DFT results

compound, space group, case, lab value, method, remark, result
TiCr2TeS5, "Cm, monoclinic", -, -, rVV10, -, calculated density 4.011 g/cc; mean distance to the closest neighbouring atom 2.380 Å; lattice parameter a 13.27 Å; cell length b 3.417 Å; c-axis lattice parameter 8.423 Å; cell angle beta (conventional cell) 107.6 °
lanthanum gold indium oxide LaAu2InO4, "P-1, triclinic", -, -, r²SCAN, -, calculated density 9.13 g/cc; formation energy ΔEcp relative to the most competing phases 95 meV per atom; cohesive energy of the solid 4.81 eV per atom
CoB31N32, C2, -, -, r2SCAN+rVV10, -, calculated density 2.42 g/cc; cohesive energy of the solid 6.82 eV per atom
amorphous 85.1SiO2–10.3Al2O3–4.6La2O3 (mol%), -, -, -, a learned potential, -, mass density (ρ) 2.589 g/cc; atomic density (N) 67.172 atoms/nm³; cation coordination number (average) 4.235
amorphous 90.5La2O3–9.5ZrO2 (mol%), -, -, -, r2SCAN+rVV10, a learned potential made the glass, mass density (ρ) 6.098 g/cc; Young's modulus 75.042 GPa; avg. CN of cations 6.221; avg. bond length 2.430 Å; formation energy E_f -3.651 eV per atom
titanium aluminum silicide TiAl2Si, "I4/mmm, tetragonal", -, -, r²SCAN, -, calculated density 3.64 g/cc; formation energy ΔEcp relative to the most competing phases 28 meV per atom; cohesive energy of the solid 4.54 eV per atom; total density of states (TDOS) at EF 0.45 per eV per atom
intermetallic NaCaNi4In4, "P-1, triclinic", -, -, r²SCAN, -, calculated density 6.322 g/cc; mean distance to the closest neighbouring atom 2.570 Å; lattice parameter a 5.552 Å; cell length b 6.351 Å; c-axis lattice parameter 6.351 Å; average distance between Na and its 14 nearest neighbours 3.313 Å
CoNi3Si4, P21/m, -, -, r²SCAN, -, calculated density 6.11 g/cc; formation energy ΔEcp relative to the most competing phases 9 meV per atom; cohesive energy of the solid 5.14 eV per atom; total density of states (TDOS) at EF 0.26 per eV per atom
lanthanum tin nitride La3SnN2, "Pmmn, orthorhombic", -, -, r²SCAN, -, calculated density 6.13 g/cc; formation energy ΔEcp relative to the most competing phases 30 meV per atom; cohesive energy of the solid 5.40 eV per atom; total density of states (TDOS) at EF 0.48 per eV per atom
Co2SiGe, C2/m, 2 + 2 superlattice, -, r²SCAN, -, calculated density 7.483 g/cc; mean distance to the closest neighbouring atom 2.342 Å; lattice parameter a 11.02 Å; cell length b 3.743 Å; c-axis lattice parameter 4.809 Å; cell angle beta (conventional cell) 102.0 °
intermetallic TiTaReAu, "P4/nmm, tetragonal", -, -, PBEsol, -, calculated density 15.70 g/cc; formation energy ΔEcp relative to the most competing phases 137 meV per atom; total density of states (TDOS) at EF 0.73 per eV per atom
amorphous 73.4TiO2–12Nb2O5–8.9Al2O3–5.7La2O3 (mol%), -, -, -, r2SCAN+rVV10, a learned potential made the glass, mass density (ρ) 4.37 g/cc
dysprosium orthoferrite, "Pnma, orthorhombic", -, "density 7.816 g/cm³ (single crystal, X-ray density, X-ray diffraction)", r²SCAN, -, calculated density 7.92 g/cc; formation energy ΔEcp relative to the most competing phases -6 meV per atom
amorphous 79Al2O3–21Na2O (mol%), -, -, -, r2SCAN+rVV10, a learned potential made the glass, mass density (ρ) 2.868 g/cc; Young's modulus 116.285 GPa; avg. CN of cations 4.625; avg. bond length 1.959 Å; formation energy E_f -3.056 eV per atom
manganese gallium oxide MnGa3O6, "P-1, triclinic", -, -, r2SCAN+U, -, calculated density 5.58 g/cc; formation energy ΔEcp relative to the most competing phases 11 meV per atom
Ca4CoO6, R-3c, -, -, r2SCAN+U, -, calculated density 3.95 g/cc; formation energy ΔEcp relative to the most competing phases 20 meV per atom